First-principles data

SiC3 (space group P-4m2) was studied in PET-OMat-S (machine-learned potential), where its unit cell volume equals 32.40 Å³ and its number of formula units Z equals 1.
rhombohedral Pb3HgZn3S7 (space group R3m) was studied in HSE06, where its unit cell volume (hexagonal axes) equals 1116 Å³ and its number of formula units Z equals 3.
Within r2SCAN+rVV10, C8H18I4Si2 (space group P-1) is found to have a cell volume V (Z = 1) of 433.3 Å³.
triclinic Sr3NiZn2Sb4 (space group P-1) was studied in r²SCAN, where its conventional cell volume equals 2252 Å³ and its number of atoms in the cell equals 80.
Within r²SCAN, orthorhombic Ti6S (space group Cmcm) is found to have a unit cell volume of 461.2 Å³ and a number of formula units Z of 4.
ZrNiCuAl (space group P-6m2) was studied in WC, where its volume of the conventional unit cell (Z = 2) equals 117.6 Å³.
Within GGA-PBEsol, Nb2ZrGeO8 (space group I-42m) is found to have a unit cell volume of 250.6 Å³ and a number of atoms in the cell of 24.
Within GGA-PBEsol, trigonal AgAuCuSn (space group P3m1) is found to have a cell volume (Z = 1) of 76.66 Å³.
Within r²SCAN, cubic KSrWNbO6 (space group F-43m) is found to have a cell volume of 507.7 Å³ and a number of atoms in the cell of 40.
Within GGA-PBEsol, orthorhombic InGa4AlN6 (space group Pmm2) is found to have a cell volume (Z = 1) of 141.9 Å³.
Rb3LiSc2Cl9 (space group P-3m1) was studied in r2SCAN+rVV10, where its unit-cell volume (15 atoms) equals 383.1 Å³.
tetragonal VAu (space group P4/nmm) was studied in r²SCAN, where its volume of the conventional unit cell equals 64.12 Å³, its number of atoms in the cell equals 4 and its volume per atom equals 16.03 Å³.
Within GGA-PBE, orthorhombic YTiCo11 (space group Imm2) is found to have a unit cell volume (Z = 2) of 323.7 Å³.
cubic ZnPt3O4 (space group P-43n) was studied in r²SCAN, where its unit cell volume equals 188.5 Å³ and its number of atoms in the cell equals 16.
Within r²SCAN, orthorhombic TaCoPtAl (space group Pmma) is found to have a unit-cell volume of 114.3 Å³ and a number of formula units Z of 2.
Within r²SCAN, orthorhombic BaSrPd2Tl4 (space group Amm2) is found to have a cell volume of 429.4 Å³ and a number of formula units Z of 2.
Within rev-vdW-DF2, trigonal Hf2NbSe3Te3 (space group P3m1) is found to have a volume of the unit cell (9 atoms) of 234.2 Å³.
MnAuSi2 (space group Pmma) was studied in r²SCAN, where its unit cell volume (Z = 20) equals 1464 Å³.
tetragonal KLaZrTiO6 (space group I-4) was studied in r²SCAN, where its unit-cell volume (Z = 2) equals 257.6 Å³.
trigonal VTaNbN3 (space group P3m1) was studied in PET-OMat-S (machine-learned potential), where its unit cell volume (6 atoms) equals 61.52 Å³.
trigonal CdSe (space group P3_121) was studied in r²SCAN (remark: doubtful), where its cell volume equals 153.1 Å³, its number of atoms in the cell equals 6 and its volume per atom equals 25.52 Å³.
VMo3C2 (space group Pc) was studied in PET-OMAD-S (machine-learned potential), where its unit cell volume equals 141.7 Å³ and its number of formula units Z equals 2.
Within GGA-PBE, cubic Ac4In3 (space group I-43d) is found to have a unit-cell volume (28 atoms) of 1064 Å³.
Li2Ge2O5 (space group Imm2) was studied in r²SCAN, where its unit cell volume (Z = 2) equals 209.9 Å³.
RhPt2Zn (space group I4/mmm) was studied in r²SCAN, where its volume of the unit cell equals 115.9 Å³, its number of formula units Z equals 2 and its volume per atom equals 14.49 Å³.
beta-AgI was studied in GGA-PBE, where its unit cell volume (Z = 2) equals 145.6 Å³ and its volume per atom equals 36.41 Å³.
Within GGA-PBEsol, face-centered cubic Au is found to have a cell volume of 67.81 Å³ and a number of atoms in the cell of 4.
Within r²SCAN, orthorhombic Sc2InGaN4 (space group Cmmm) is found to have a volume of the conventional unit cell of 181.3 Å³, a number of formula units Z of 2 and a volume per atom of 11.33 Å³.
Within LDA, rhombohedral CsSbF6 (space group R-3) is found to have a volume of the unit cell (hexagonal axes) of 385.9 Å³ and a number of atoms in the cell of 24.
Within GGA-PBE, tetragonal ZrTa8Se (space group P4/nmm) is found to have a unit cell volume (20 atoms) of 384.4 Å³.
Within PET-OMAD-S (machine-learned potential), Ba2TlNbO6 (space group R-3) is found to have a cell volume (hexagonal axes) of 443.7 Å³ and a number of formula units Z of 3.
Within HSE03, Zr3GeSn2 (space group P3m1) is found to have a unit cell volume of 152.4 Å³ and a number of atoms in the cell of 6.